Computed values

Calculations on SnGeI4 (P2/c) with rev-vdW-DF2 yield a formation enthalpy of -0.4 eV atom⁻¹.
With r²SCAN, we obtain for Ca3Cu2Al7 (R-3m) a density of 3.17 g/cm3, a signed distance to the hull of all other phases (positive above) of 4 meV per atom, a cohesive energy of 3.62 eV atom⁻¹ and a DOS at EF of 0.36 per eV per atom.
With r²SCAN, we obtain for CsGaOBr2 (No. 57) a density of 4.25 g/cm3, a signed distance to the hull of all other phases (positive above) of 79 meV per atom and a cohesive energy of 3.53 eV atom⁻¹.
With r²SCAN+D4, we obtain for (PH3)(NH3) (Cm) a formation enthalpy of -0.2 eV atom⁻¹.